At the r²SCAN, averaged at 300 K, over all directions level, Ho<sub>2</sub>Sn<sub>2</sub>O<sub>7</sub> pyrochlore shows a direction-averaged hole mass of 1.83 m_0.
According to r²SCAN, averaged at 300 K, over all directions, SiC [P6<sub>3</sub>] has a direction-averaged hole mass of 1.16 m_0. As measured, SiC (α, P63mc) has a hole mass of 1 m_e (weighted average).
At the r²SCAN, averaged at 300 K, over all directions level, HgAs<sub>2</sub>O<sub>6</sub> [P-31m] shows a direction-averaged hole mass of 1.05 m_0.
At the r²SCAN+rVV10, without spin-orbit coupling, averaged at 300 K, over all directions level, Cu<sub>2</sub>Al<sub>2</sub>Te<sub>3</sub>S [C2] shows a direction-averaged hole mass of 0.49 m_0.